formula & symmetry & theory & unit cell volume (24 atoms) [Å³] \\
\hline
HfNi$_4$Cd & No. 216 & GGA-PBEsol & 311.5 \\